DFT results

compound, symmetry, case, functional, remark, computed minimum direct band gap [eV]
trigonal Se6Sn2Zr, P-31c, -, r2SCAN+D3(BJ), -, 0.649
monoclinic Cu2HgSeSnTe3, Cm, -, hybrid DFT (HSE06), doubtful, 0.332
monoclinic GeMgO8Sb2, C2/m, -, MVS, -, 1.673
orthorhombic AgClH2O, Pmma, -, DFT (r2SCAN), -, 2.018
monoclinic AlBGaInP4, Pm, -1.2% strain applied along the [001] axis, mBJ, -, 1.216
monoclinic As3B3GaP, Cm, -, DFT (PBEsol), -, 0.429
Rb2ZnO2, Ibam, on the lattice of K2ZnO2, GW (G0W0 from r2SCAN), -, 4.541
rhombohedral Au2Cl6CsRh, R-3, under 6 GPa, hybrid DFT (HSE06), -, 2.806